## P-3m1 Co2AlSi2(11-20) on Im-3m W(110), fit 3
r2SCAN+rVV10 results
work of separation: 4.71 J/m^2
shortest nearest-neighbor distance across the interface: 2.55 Å
interfacial contact potential: 0.0293 eV

## SnS2 (R-3m), O on S's site, site 6c at 0 0 0.14
hybrid DFT (HSE06) results
remark: further charges may be stable
transition level ε(0/2+) measured from the VBM: 0.04 eV
transition level ε(0/2+) measured down from the CBM: 2.22 eV